First-principles data

RbCsTeF6 [No. 143] by r²SCAN => energy above the ground-state hull 3 meV per atom, cohesive energy (E_coh) 3.65 eV/atom, density 4.52 g/cc, formation enthalpy with spin-orbit coupling -2.640 eV/atom
AgHf2TeO8 [Cmmm] by r²SCAN => energy above the ground-state hull 36 meV per atom, cohesive energy (E_coh) 5.61 eV/atom, density 8.08 g/cc, formation enthalpy with spin-orbit coupling -2.219 eV/atom
PdCuRb2F6 [No. 139] by r2SCAN+U => energy above the ground-state hull 13 meV per atom, density 5.07 g/cc
V2CaO4 [No. 1] by r2SCAN+U => energy above the ground-state hull 107 meV per atom, density 4.04 g/cc